First-principles data

Cu₂ZnO₄ (I4₁/a, no. 88)
functional: DFT (LDA)
conventional cell volume: 258.2 Å³
number of formula units Z: 4

GaAl₃Sb₄ (P4̄3m, no. 215)
functional: HSEsol
conventional cell volume: 228.8 Å³
number of formula units Z: 1

AgPbTeI (P3m1, no. 156)
functional: DFT-r2SCAN
conventional cell volume (4 atoms): 141.9 Å³

Cs₂SnBrClI₄ (I4mm, no. 107)
functional: PET-MAD-S 1.6 (machine-learned potential)
conventional cell volume: 748.2 Å³
number of atoms in the cell: 18

NbMoS₂Se₂ (P6̄m2, no. 187)
functional: GFN1-xTB (tight binding)
remark: doubtful: it relaxed to a cell whose proportions differ from the given one's by over 8%
conventional cell volume: 105.7 Å³
number of formula units Z: 1

Hg₆S₅Se (P3m1, no. 156)
functional: PBE+D3(BJ)
conventional cell volume: 318.4 Å³
number of atoms in the cell: 12

Zn₃Hg₂S₄Se (I4̄m2, no. 119)
functional: DFT-PBEsol
conventional cell volume (20 atoms): 443.1 Å³

Ba₃GeO (P4₂/nmc, no. 137)
functional: r²SCAN+rVV10
conventional cell volume: 1218 Å³
number of formula units Z: 8